Computed values

At the DFT (PBEsol) level, Sn2ZnFeO6 (R3, rhombohedral) (remark: another spin order may be lower) shows a net magnetic moment of 4.11 μB per formula unit.
At the r²SCAN+rVV10 level, TlNaTe2 (I4/m, tetragonal) shows a total magnetic moment of 0.00 μB per formula unit.